According to r²SCAN+U, the (100) surface of LaCu3Fe4O12 [Im-3] (ending in half a plane of Fe over 2 O) has a filled surface-state position with respect to the VB maximum of 0.26 eV, a bulk CBM minus lowest unoccupied surface-state energy of 0.42 eV and an average surface stress (f_xx + f_yy)/2 (positive in tension) of 0.0 N/m. According to DFT (r2SCAN), the (10-11) surface of Y3Mg2TiS8 [R-3m] (ending in half a plane of Y over Mg) has a filled surface-state position with respect to the VB maximum of 0.36 eV and an average surface stress (f_xx + f_yy)/2 (positive in tension) of 0.0 N/m. At the DFT (r2SCAN) level, a (01-14) slab of trigonal thallium aluminum sulfate [P-3m1, #164] (terminated by 2 O over O) shows a filled surface-state position with respect to the VB maximum of 0.33 eV, a bulk CBM minus lowest unoccupied surface-state energy of 3.71 eV and an average surface stress (f_xx + f_yy)/2 (positive in tension) of 0.5 N/m. According to DFT (r2SCAN), a (211) slab of pyrochlore lanthanum zirconate (terminated by a half layer of LaZr over 2 O) has a filled surface-state position with respect to the VB maximum of 0.78 eV, a bulk CBM minus lowest unoccupied surface-state energy of 1.39 eV and an average surface stress (f_xx + f_yy)/2 (positive in tension) of 0.3 N/m.